Simulation summary

PtTe2 on PtSe2 was studied in r²SCAN+rVV10 with HSE06 band edges, where its electron barrier from the lower sheet into the upper equals 0.0274 eV.
Within r²SCAN+rVV10 with HSE06 band edges, a bilayer with MoTeS on top of PtSSe is found to have an electron barrier from the lower sheet into the upper of -0.746 eV.
a bilayer with BiOI on top of GeI$_2$ was studied in r²SCAN+rVV10 with HSE06 band edges, where its electron barrier from the lower sheet into the upper equals -1.305 eV.
Within r²SCAN+rVV10 with HSE06 band edges, a bilayer with BN on top of W$_{0.25}$Mo$_{0.75}$Se$_2$ is found to have an electron barrier from the lower sheet into the upper of 2.68 eV.